First-principles data

Within r2SCAN0, monoclinic CuBaB2O5 [#5] is found to have a magnetic moment per formula unit of 1.00 μB. cubic Co2Si [#225] was studied in GGA-PBEsol (remark: other calculations of this phase find no net moment), where its magnetic moment per formula unit equals 0.53 μB.